Simulation summary

We ran DFT-PBEsol on double perovskite Cs₂CuBiCl₆ and found that its unit-cell volume (40 atoms) is 1113 Å³.

We ran DFT-PBE on PtGe in I-4m2 and found that its unit-cell volume is 70.41 Å³ and its number of atoms in the cell is 4.